First-principles data

Crystal & Symmetry & Theory & Result \\
\hline
In₂Te₂Se & Cc, no. 9 & r²SCAN+rVV10 & volume of the unit cell (20 atoms) 679.0 Å³ \\
zinc-blende hafnium carbide & - & rev-vdW-DF2 & volume of the unit cell (8 atoms) 126.2 Å³; volume per atom 15.77 Å³ \\
FePt₂Cu & Pmmm, no. 47 & DFT-PBEsol & volume of the unit cell 53.94 Å³; number of atoms in the cell 4 \\
RbFe₂Te₃ & Cmcm, no. 63 & DFT-r2SCAN & volume of the unit cell 789.6 Å³; number of atoms in the cell 24; volume per atom 32.90 Å³ \\
SnGeTe₃ & P-31m, no. 162 & optB86b-vdW & volume of the unit cell 315.9 Å³; number of formula units Z 2 \\
CsLuS2 & P63/mmc & rMS-RPBEl & volume of the unit cell (Z = 2) 229.4 Å³ \\
Ba₂MgPt₄Sb₃ & P-4m2, no. 115 & DFT-r2SCAN & volume of the unit cell (10 atoms) 237.9 Å³ \\
Ti₂PdAl & Cmmm, no. 65 & DFT-r2SCAN & volume of the unit cell 126.6 Å³; number of atoms in the cell 8 \\
Ta₂NbWC₃ & R3m, no. 160 & DFT-PBEsol & volume of the unit cell (hexagonal axes) 248.6 Å³; number of atoms in the cell 21 \\
YHfZrO₅Cl & P2₁/c, no. 14 & r²SCAN+rVV10 & volume of the unit cell (36 atoms) 484.9 Å³; volume per atom 13.47 Å³ \\
HgSb2S4 & C2/m & rVV10 & volume of the unit cell (28 atoms) 723.4 Å³ \\
Ba2Cu2PSb & P-6m2 & PET-OMAD-S (machine-learned potential) & volume of the unit cell (6 atoms) 152.6 Å³ \\
ScHfIn₄ & F-43m, no. 216 & DFT-r2SCAN & volume of the unit cell 539.8 Å³; number of atoms in the cell 24 \\
half-Heusler MgPdSb & - & PET-OMAD-S (machine-learned potential) & volume of the unit cell (Z = 4) 246.1 Å³ \\
α-quartz silica & P3₂21, no. 154 & rigid-ion Morse (force field) & volume of the unit cell 114.1 Å³; number of formula units Z 3; volume per atom 12.68 Å³ \\
TaZnCN & P63mc & r²SCAN+rVV10 & volume of the unit cell (Z = 2) 92.08 Å³; volume per atom 11.51 Å³ \\
NaHg₂O₂I & P6₂22, no. 180 & r²SCAN+rVV10 & volume of the unit cell 381.1 Å³; number of formula units Z 3 \\
SnGe & P6₃mc, no. 186 & DFT-r2SCAN & volume of the unit cell 115.0 Å³; number of atoms in the cell 4 \\
CsSmGeSe₄ & P2₁2₁2₁, no. 19 & DFT (LDA) & volume of the unit cell 816.8 Å³; number of atoms in the cell 28 \\
LaYAl₂O₆ & P4/mmm, no. 123 & DFT-PBE & volume of the unit cell 107.0 Å³; number of formula units Z 1 \\
LaCoSi₂ & R-3m, no. 166 & DFT-r2SCAN & volume of the unit cell (hexagonal axes, 12 atoms) 215.3 Å³ \\
Rb₂Be₂BrCl₅ & Cm, no. 8 & DFT-r2SCAN & volume of the unit cell (20 atoms) 561.3 Å³ \\
SrIn₂O₄ (strontium indate) & Fd-3m, no. 227 & PET-MAD-S 1.6+D3(BJ) (machine-learned potential) & volume of the unit cell (Z = 8) 840.4 Å³ \\
Mo₂Mn₂FeCoGa₂ & P-4m2, no. 115 & PET-OMat-S (machine-learned potential) & volume of the unit cell (8 atoms) 101.1 Å³ \\